Simulation summary

crystal	symmetry	theory	result
Al5P2As3	I-4m2	PET-OMat-S (machine-learned potential)	unit cell volume 448.6 Å³; number of atoms in the cell 20
GeSeTe	P1	rev-vdW-DF2	unit cell volume (6 atoms) 176.2 Å³
holmium ruthenium oxide (Ho2Ru2O7)	Fd-3m	DFT-r2SCAN	volume of the conventional unit cell (Z = 8) 1033 Å³
A-type Y2O3	P-3m1	DFT-HSE06	unit cell volume 67.25 Å³; number of formula units Z 1
manganese niobium sulfide (MnNb3S6)	P3m1	r2SCAN+rVV10	volume of the conventional unit cell (Z = 1) 180.7 Å³
Sr-Cu-Au compound SrCuAu	P-6m2	DFT-r2SCAN	unit cell volume 71.25 Å³; number of formula units Z 1
ordered Ge0.125Si0.875	R3	DFT (LDA)	unit cell volume (hexagonal axes) 432.9 Å³; number of atoms in the cell 24
Ag2CdSiSSe3	Cm	DFT-HSE06	unit cell volume (Z = 2) 400.2 Å³
Fe14O19(OH)4·H2O	C2	r2SCAN+U+rVV10	unit-cell volume 802.6 Å³; number of formula units Z 2; volume per atom 9.120 Å³
HfC (hafnium carbide)	P-6m2	DFT-PBE	unit-cell volume 26.22 Å³; number of formula units Z 1
Ba3Zn2As4	C2/m	r2SCAN+rVV10	unit cell volume 497.5 Å³; number of atoms in the cell 18
LaGaTeO6	P312	DFT-HSE06	unit cell volume 119.9 Å³; number of atoms in the cell 9; volume per atom 13.32 Å³